DFT results

Boltzmann equation in PET-OMat, on a structure that the potential relaxed and DFT didn't, with Mg's mass set to 50.9 gives MgGa2O4 (P4122) (temperature: 300, grain: 50, mass of: Mg, mass: 50.9) a mean lattice thermal conductivity at 300 K by the Boltzmann equation in a learned potential, with one element's mass changed of 24.10 W/(m K), a lattice thermal conductivity in its best direction at 300 K by the Boltzmann equation in a learned potential, with one element's mass changed of 25.77 W/(m K), a lattice thermal conductivity in its worst direction at 300 K by the Boltzmann equation in a learned potential, with one element's mass changed of 23.27 W/(m K), a ratio of the best direction's lattice thermal conductivity to the worst's at 300 K by the Boltzmann equation in a learned potential, with one element's mass changed of 1.11, a mean lattice thermal conductivity with one isotope of each element at 300 K by the Boltzmann equation in a learned potential, with one element's mass changed of 24.50 W/(m K) and a mean width of the phonons, as a share of their frequency, at 300 K by the Boltzmann equation in a learned potential, with one element's mass changed of 1.25 %.